Simulation summary

| Compound | Space group | Functional | Remark | Result |
|---|---|---|---|---|
| trigonal SnTiPtSe6 | P312 | r2SCAN+D3(BJ) | - | unit cell volume 216.4 Å³; number of atoms in the cell 9; volume per atom 24.04 Å³ |
| In2PSb | R3m | GGA-PBE | - | unit-cell volume (hexagonal axes, 12 atoms) 372.1 Å³ |
| hexagonal NbSiC2 | P63mc | r²SCAN | - | unit-cell volume 98.63 Å³; number of atoms in the cell 8 |
| GeSiC | Cm | SevenNet-l3i5 (machine-learned potential) | doubtful: it relaxed to a cell whose proportions differ from the given one's by over 8% | cell volume 175.1 Å³; number of atoms in the cell 12 |
| InSb3SSe5 | Cm | r2SCAN+D3(BJ)-ATM | - | volume of the unit cell 533.0 Å³; number of formula units Z 2 |
| KNaRb2Se2 | P4mm | HSE | - | unit cell volume 223.0 Å³; number of formula units Z 1 |
| tetragonal Zr3MoRh2 | P4/mmm | r²SCAN | - | unit cell volume 107.7 Å³; number of formula units Z 1; volume per atom 17.95 Å³ |
| tetragonal GeNb2SiSb2 | P-4m2 | optB86b-vdW | - | unit cell volume 112.9 Å³; number of formula units Z 1; volume per atom 18.82 Å³ |